Computed values

Q: What does SevenNet-0 (machine-learned potential) give for Hf2PtGe2 (C2/m)?
A: The volume of the unit cell (Z = 4) is 361.5 Å³.

Q: What does r²SCAN give for MgRa2B6O12 (#148)?
A: The conventional cell volume (hexagonal axes) is 751.0 Å³ and the number of formula units Z is 3.